cubic Mo₃Cd in Pm3̄n, cubic | r2SCAN+rVV10 | volume of the unit cell: 129.9 Å³ | number of atoms in the cell: 8
orthorhombic La₆MgCo₃ in Cmc2₁, orthorhombic | r²SCAN | volume of the unit cell (40 atoms): 1098 Å³
monoclinic LiEuO₂ in P2₁/c, monoclinic | r²SCAN | volume of the unit cell: 220.6 Å³ | number of formula units Z: 4
tetragonal CsRbCa₂As₂ in P4mm, tetragonal | GGA-PBEsol | volume of the unit cell: 210.1 Å³ | number of atoms in the cell: 6
CuPt-ordered Ga2AsSb in R3m | GGA-PBE | volume of the unit cell (hexagonal axes, 12 atoms): 322.5 Å³
monoclinic LaYMo₂N₆ in Pm, monoclinic | r²SCAN | volume of the unit cell (Z = 1): 161.4 Å³ | volume per atom: 16.14 Å³
ZrNbRuC in P-6m2 | GGA-PBEsol | volume of the unit cell (8 atoms): 114.1 Å³
PbSiC2 in P3m1 | r²SCAN | volume of the unit cell (4 atoms): 56.28 Å³ | volume per atom: 14.07 Å³